* 2H-GeC, +2% biaxial strain parallel to (0001), zero out-of-plane strain: PBEsol mean distance to the nearest neighbour 2.002 Å, shortest distance from C to its first shell of neighbours 2.002 Å, longest distance from C to its first shell of neighbours 2.011 Å
* Hf2ZrTiN4 in Cmmm, +1.8% shear strain between [001] and [010]: PBEsol mean distance to the nearest neighbour 2.197 Å, shortest distance from Hf to its first shell of neighbours 2.222 Å, longest distance from Hf to its first shell of neighbours 2.225 Å
* tetragonal PtRhCu2 in I-4m2, keeping the PtAgCu2 lattice: PBEsol mean distance to the nearest neighbour 2.657 Å, mean distance from the Rh site to its 12 nearest neighbours 2.685 Å
* ZrO2, (010) film, about 8 Å thick, with Hf for the outermost Zr: PBE mean distance to the nearest neighbour 2.019 Å, height between the outermost atoms 6.813 Å, distance from a replaced site to the nearest atom of the rest of the film 1.917 Å
* zinc-blende BP in F-43m, +2.4% biaxial strain in the (001) plane, other dimensions held: PBEsol mean distance to the nearest neighbour 1.990 Å, shortest distance from B to its first shell of neighbours 1.990 Å, longest distance from B to its first shell of neighbours 1.990 Å
* trigonal CaCuAlSb2 in P3m1, +1.5% biaxial strain parallel to (0001), zero out-of-plane strain: PBEsol mean distance to the nearest neighbour 2.722 Å, shortest distance from Sb to its first shell of neighbours 2.587 Å, longest distance from Sb to its first shell of neighbours 2.766 Å
* MnFe2 in Fmmm, (001) surface, 6.0 Å film: PBE mean distance to the nearest neighbour 2.407 Å, distance between the film's outermost nuclei 3.920 Å, shortest distance between two atoms 2.407 Å
* ScIn3Te4 in I-42m, (100) surface, 8.3 Å film: LDA mean distance to the nearest neighbour 2.902 Å, distance between the film's outermost nuclei 7.146 Å, shortest distance between two atoms 2.748 Å
* Hg3SeTe2 in P-3m1, on the lattice of Cd3SeTe2: PBEsol mean distance to the nearest neighbour 2.917 Å, mean distance from the Hg site to its 6 nearest neighbours 2.943 Å
* tetragonal Sr2ZnN2 in I4/mmm, +2.25% biaxial strain parallel to (001), zero out-of-plane strain: PBEsol mean distance to the nearest neighbour 2.100 Å, shortest distance from Sr to its first shell of neighbours 2.506 Å, longest distance from Sr to its first shell of neighbours 2.773 Å
* H-phase Ti2AlN, -3% biaxial strain parallel to (0001), zero out-of-plane strain: PBEsol mean distance to the nearest neighbour 2.215 Å, shortest distance from N to its first shell of neighbours 2.030 Å, longest distance from N to its first shell of neighbours 2.030 Å
* (100)-oriented tetragonal TaVN surface in P4/nmm, d_slab = 4.6 Å: PBE mean distance to the nearest neighbour 2.026 Å, distance between the film's outermost nuclei 3.142 Å, shortest distance between two atoms 1.946 Å
* ZnSiN2 in R-3m, +3% uniaxial strain along [1-100], other dimensions held: PBEsol mean distance to the nearest neighbour 1.991 Å, shortest distance from Si to its first shell of neighbours 1.917 Å, longest distance from Si to its first shell of neighbours 1.970 Å
* ScInN2 in P4/mmm, +1.8% shear strain between [001] and [110]: r2SCAN mean distance to the nearest neighbour 2.290 Å, shortest distance from In to its first shell of neighbours 2.290 Å, longest distance from In to its first shell of neighbours 2.312 Å
* trigonal SrGaSnH in P3m1, +1.6% biaxial strain parallel to (0001), zero out-of-plane strain: PBEsol mean distance to the nearest neighbour 2.193 Å, shortest distance from Ga to its first shell of neighbours 1.734 Å, longest distance from Ga to its first shell of neighbours 1.734 Å
* monoclinic TaSn2S3Se3 in Cm, sheet, 2-layer-thick film: PBE+D3(BJ) mean distance to the nearest neighbour 2.567 Å, height between the outermost atoms 9.185 Å, mean spacing of the layers 5.897 Å
* tetragonal NiCuSn in I4mm, keeping the NiCuAl lattice: PBEsol mean distance to the nearest neighbour 2.428 Å, mean distance from the Sn site to its 14 nearest neighbours 2.658 Å
* cubic LaB6 in Pm-3m, uniaxially strained by +3% along [001], zero transverse strain: PBEsol mean distance to the nearest neighbour 1.865 Å, shortest distance from La to its first shell of neighbours 3.042 Å, longest distance from La to its first shell of neighbours 3.077 Å
* tetragonal HfVNbN3 in I4mm, keeping the HfTiNbN3 lattice: r2SCAN mean distance to the nearest neighbour 2.112 Å, mean distance from the V site to its 6 nearest neighbours 2.219 Å
* Ag, (0001) film, roughly 12 Å in thickness, outermost Ag sites occupied by Cu: PBEsol mean distance to the nearest neighbour 2.682 Å, height between the outermost atoms 8.781 Å, distance from a replaced site to the nearest atom of the rest of the film 2.636 Å
* trigonal NbTa2C3 in P-3m1, keeping the HfTa2C3 lattice: PBEsol mean distance to the nearest neighbour 2.238 Å, mean distance from the Nb site to its 6 nearest neighbours 2.257 Å
* L12 TiPd3, uniaxially strained by +1.6% along [001], zero transverse strain: PBEsol mean distance to the nearest neighbour 2.735 Å, shortest distance from Ti to its first shell of neighbours 2.735 Å, longest distance from Ti to its first shell of neighbours 2.757 Å
* Li3Al2 in R-3m, on the lattice of Li3In2: PBEsol mean distance to the nearest neighbour 2.829 Å, mean distance from the Al site to its 14 nearest neighbours 3.064 Å
* LiBC in P63/mmc, +1% uniaxial strain along [1-100], other dimensions held: PBEsol mean distance to the nearest neighbour 1.840 Å, shortest distance from B to its first shell of neighbours 1.586 Å, longest distance from B to its first shell of neighbours 1.596 Å